formula & symmetry & system & functional & remark & result \\
\hline
Mo2PaCaO8 & I-4, tetragonal & - & r2SCAN+U shifted to the HSE06 gap & - & static index of refraction (electronic only) 2.48; ε$_{∞}$ 6.16; index of refraction at 589 nm 3.06; optical anisotropy Δn in the long-wavelength limit 0.046; Δn(589 nm) 0.101; direct absorption onset at α = 1 μm⁻¹ 1.57 eV \\
RhZr$_{6}$N & P$\bar{1}$, triclinic & - & r²SCAN & - & unscreened free-electron (Drude) plasma energy 2.65 eV; smallest principal value of unscreened ħω_p 2.21 eV; ħω of the lowest plasmon 15.40 eV; total solar absorptance of an opaque surface 42 %; fraction of daylight transmitted by a 10-nm-thick film 21 %; width of the energy range where the principal components of Re ε differ in sign 0.00 eV \\
GeSiS$_{3}$ & P2$_{1}$/c, monoclinic & antisite S on the Ge sublattice, under the most favorable growth conditions for the defect & r2SCAN+rVV10 with HSE06 band edges & further charges may be stable & E$_{form}$ at the VBM (q = -4) 8.40 eV \\
GaCoFe$_{2}$C & C2/m, monoclinic & - & r²SCAN & - & Drude plasma energy ħΩ_p 2.38 eV; RMS Fermi velocity 2.17 ×10⁵ m/s; electrical resistivity times electron MFP 20.1 ×10⁻¹⁶ Ω m²; lowest plasma frequency ω$_{p}$ 1.97 eV; maximum Drude plasma frequency 2.63 eV; product of resistivity and electron mean free path along the most favourable axis 17.2 ×10⁻¹⁶ Ω m² \\
α-AlTi$_{3}$C$_{2}$ & - & biaxial ε$_{∥}$ = -3%, (11$\bar{2}$0) plane & vdW-DF-cx & - & density of states N(E) averaged over approximately E$_{F}$ ± 0.4 eV 0.314 states/eV per atom; E(ε) − E(0) 28.73 meV atom⁻¹; mean in-plane stress σ$_{∥}$ (positive = tensile) -12.74 GPa \\
Ti$_{3}$ZrC$_{2}$Sb$_{2}$ & P3m1, trigonal & - & r²SCAN & - & bulk modulus K 144 GPa \\
PuAgRb$_{2}$Br$_{6}$ & P2$_{1}$/c, monoclinic & - & r2SCAN+U & - & saturation magnetization 0.17 T \\
V$_{3}$MnS$_{8}$ & P6$_{3}$mc, hexagonal & evaluated at temperature T = 600 K & r²SCAN & - & median mean free path Λ of thermal energy carriers 25 nm; median group speed of heat-conducting phonon modes 3.0 km/s; median lifetime of the phonons responsible for heat conduction 6.8 ps \\